Calculated properties

With DFT-r2SCAN, we obtain for InAg4Sc5 (space group P4/mmm) a Sc–Ag nearest-neighbor distance of 2.94 Å and a Sc–In nearest-neighbor distance of 3.09 Å. Calculations on YbTe3O8 (space group P-1) with DFT-r2SCAN yield a Te–O nearest-neighbor distance of 1.88 Å and an Yb–O nearest-neighbor distance of 2.34 Å. Calculations on Sr3La2UN6 (space group C2/m) with DFT-r2SCAN yield a U–N nearest-neighbor distance of 2.25 Å, a La–N nearest-neighbor distance of 2.59 Å and a Sr–N nearest-neighbor distance of 2.64 Å. With DFT-r2SCAN, we obtain for InAgAs2O7 (space group C2/c) an As–O nearest-neighbor distance of 1.66 Å, an In–O nearest-neighbor distance of 2.13 Å and an Ag–O nearest-neighbor distance of 2.36 Å. Calculations on AlTi8Sb2 (space group C2/m) with DFT-r2SCAN yield a dNN(Ti–Ti) of 2.72 Å, a Ti–Al nearest-neighbor distance of 2.80 Å and a Ti–Sb nearest-neighbor distance of 2.82 Å. Calculations on CsMgNpF6 (space group Imma) with r²SCAN+U yield a Mg–F nearest-neighbor distance of 1.99 Å, a Np–F nearest-neighbor distance of 2.35 Å and a Cs–F nearest-neighbor distance of 3.01 Å. With DFT-r2SCAN, we obtain for Al4PdBa (space group Cmcm) a Pd–Al nearest-neighbor distance of 2.44 Å, a dNN(Al–Al) of 2.67 Å and a Ba–Al nearest-neighbor distance of 3.25 Å. Calculations on CeTlRbF6 (space group P42nm) with DFT-r2SCAN yield a Ce–F nearest-neighbor distance of 2.16 Å, a Tl–F nearest-neighbor distance of 2.70 Å and a Rb–F nearest-neighbor distance of 2.72 Å. With DFT-r2SCAN, we obtain for sarabauite (CaSb10O10S6) a Sb–O nearest-neighbor distance of 1.97 Å, a Sb–S nearest-neighbor distance of 2.38 Å and a Ca–O nearest-neighbor distance of 2.42 Å.